{"formula": "Mg₂(CH₂O₂N)(BO₃)", "sg": "Ama2", "xc": "r2SCAN", "calculated energy gap [eV]": 5.1}